DFT results

ordered VW0.5Mo0.5 [No. 216] by DFT-r2SCAN -> lightness (L*) 81, a* (CIELAB colour) -1, b* 3, C* (CIELAB color) 3
Y-Rh-Ir-Ga compound YRh2IrGa4 [No. 166] by DFT-r2SCAN -> lightness (L*) 75, a* (CIELAB colour) -1, b* 5, C* (CIELAB color) 5
strontium copper germanide (SrCu4Ge2) [No. 65] by DFT-r2SCAN -> lightness (L*) 78, a* (CIELAB colour) 1, b* 9, C* (CIELAB color) 9
Ni-Cu-Au compound NiCu4Au3 [No. 139] by DFT-r2SCAN -> lightness (L*) 85, a* (CIELAB colour) 0.00, b* 8, C* (CIELAB color) 8
Na-Sr-Pd compound NaSrPd4 [No. 216] by DFT-r2SCAN -> lightness (L*) 81, a* (CIELAB colour) 1, b* 3, C* (CIELAB color) 3
strontium rhodium arsenide (SrRh2As2) [No. 139] by DFT-r2SCAN -> lightness (L*) 71, a* (CIELAB colour) 0.00, b* 4, C* (CIELAB color) 4
Sc2Zr2Ir3 [R-3m] by DFT-r2SCAN -> lightness (L*) 76, a* (CIELAB colour) -1, b* 9, C* (CIELAB color) 10
lanthanum palladium copper antimonide (LaPdCuSb2) [No. 129] by DFT-r2SCAN -> lightness (L*) 77, a* (CIELAB colour) 2, b* 0.00, C* (CIELAB color) 2
Y3ZrCu4 [P4/mmm] by DFT-r2SCAN -> lightness (L*) 71, a* (CIELAB colour) 0.00, b* 7, C* (CIELAB color) 7
calcium silver oxide (Ca3AgO4) [No. 221] by DFT-r2SCAN -> lightness (L*) 19, a* (CIELAB colour) 38, b* -5, C* (CIELAB color) 38
Rh-Zn-Al compound Rh2ZnAl [No. 225] by DFT-r2SCAN -> lightness (L*) 76, a* (CIELAB colour) 1, b* -1, C* (CIELAB color) 1
La-Pd-Ga compound La3Pd12Ga [No. 123] by DFT-r2SCAN -> lightness (L*) 76, a* (CIELAB colour) -2, b* 1, C* (CIELAB color) 3
scandium tantalum niobium carbide (Sc3TaNb2C6) [No. 12] by DFT-r2SCAN -> lightness (L*) 73, a* (CIELAB colour) -1, b* 6, C* (CIELAB color) 6
strontium palladium antimonide (SrPdSb2) [No. 63] by r2SCAN+rVV10 -> lightness (L*) 74, a* (CIELAB colour) 2, b* 11, C* (CIELAB color) 11
Mg5NiAu4 [P4/mmm] by DFT-r2SCAN -> lightness (L*) 92, a* (CIELAB colour) 0.00, b* 0.00, C* (CIELAB color) 1
Cr-Co-Ru compound CrCo2Ru [No. 123] by DFT-r2SCAN -> lightness (L*) 85, a* (CIELAB colour) -1, b* 1, C* (CIELAB color) 1
lanthanum copper silicide (LaCuSi2) [No. 63] by DFT-r2SCAN -> lightness (L*) 79, a* (CIELAB colour) 0.00, b* 5, C* (CIELAB color) 5
Mg-Ag-In compound Mg6AgIn2 [No. 12] by DFT-r2SCAN -> lightness (L*) 94, a* (CIELAB colour) -1, b* 0.00, C* (CIELAB color) 1
Sr-Ag-Ga compound Sr2Ag3Ga [No. 25] by DFT-r2SCAN -> lightness (L*) 82, a* (CIELAB colour) -2, b* -2, C* (CIELAB color) 3
Ti-V-W compound TiV5W6 [No. 71] by DFT-r2SCAN -> lightness (L*) 79, a* (CIELAB colour) 0.00, b* 2, C* (CIELAB color) 2
Ba-Ca-Hg-Bi compound BaCaHgBi2 [No. 36] by r2SCAN+rVV10 -> lightness (L*) 76, a* (CIELAB colour) 0.00, b* 3, C* (CIELAB color) 3
Y-In-Al compound Y6InAl5 [No. 71] by DFT-r2SCAN -> lightness (L*) 83, a* (CIELAB colour) 0.00, b* 1, C* (CIELAB color) 1
ordered CaMg0.5Zn1.5 [No. 166] by DFT-r2SCAN -> lightness (L*) 91, a* (CIELAB colour) 0.00, b* 5, C* (CIELAB color) 5
MgPt6Sb [Fm-3m] by DFT-r2SCAN -> lightness (L*) 81, a* (CIELAB colour) -4, b* -1, C* (CIELAB color) 4
molybdenum iridium boride (Mo2IrB2) [No. 127] by DFT-r2SCAN -> lightness (L*) 79, a* (CIELAB colour) 0.00, b* -2, C* (CIELAB color) 2
Y8SiTe3Se3 [No. 166] by r2SCAN+rVV10 -> lightness (L*) 64, a* (CIELAB colour) 5, b* 10, C* (CIELAB color) 11
Pr-Pd-Ga compound PrPd2Ga [No. 62] by DFT-r2SCAN -> lightness (L*) 78, a* (CIELAB colour) -1, b* 1, C* (CIELAB color) 1
copper gold germanide (Cu2AuGe) [No. 62] by DFT-r2SCAN -> lightness (L*) 84, a* (CIELAB colour) 1, b* 4, C* (CIELAB color) 4
Sr4AlSn3 [Pmm2] by DFT-r2SCAN -> lightness (L*) 73, a* (CIELAB colour) -5, b* 2, C* (CIELAB color) 5
Sr-Al-Sn compound Sr2Al7Sn [No. 115] by DFT-r2SCAN -> lightness (L*) 83, a* (CIELAB colour) 1, b* -4, C* (CIELAB color) 4
Y-Ni-Ga compound Y2NiGa [No. 11] by DFT-r2SCAN -> lightness (L*) 77, a* (CIELAB colour) -1, b* 3, C* (CIELAB color) 3
ordered Hf1.5Ti0.5Zn [No. 99] by DFT-r2SCAN -> lightness (L*) 78, a* (CIELAB colour) 0.00, b* -2, C* (CIELAB color) 2